Calculated properties

According to r2SCAN + SOC, Na₂GaCrF₈ (#65) has a spin magnetisation of 0.23 T. According to HSE06, Nᵢ in amorphous Zr₁₈.₁₈Al₁₈.₁₈O₆₃.₆₄ (remark: this method missed its lab check; a learned potential made the glass) has a standard deviation over sites of the vertical level above valence band (charge 0 to +1) of 0.40 eV, a standard deviation over sites of the vertical level above valence band (charge 0 to -1) of 0.44 eV, a standard deviation over sites of the vertical level above valence band (charge -1 to 0) of 0.21 eV, a standard deviation over sites of the vertical level above valence band (charge -2 to -1) of 0.19 eV, a standard deviation over sites of the vertical level above valence band (charge -2 to -3) of 0.10 eV and a standard deviation over sites of the vertical level above valence band (charge -3 to -2) of 0.34 eV. At the r2SCAN+rVV10 level, a SrZrO₃(010) (Pnma)/As₂Se₃(010) (P2₁/c) junction shows a work of separation of 0.53 J/m², a shortest distance across of 2.67 Å and an interface dipole of -1.13 eV. At the r²SCAN level, Zr₅Co₄Ru (#123) shows a unscreened plasma energy of free electrons of 4.22 eV, a least unscreened plasma energy over polarisations of 3.51 eV, a lowest plasmon of 14.19 eV, a sunlight absorbed by an opaque piece of 48 %, a daylight through a 10 nm film of 24 % and a width of hyperbolic range of 0.00 eV.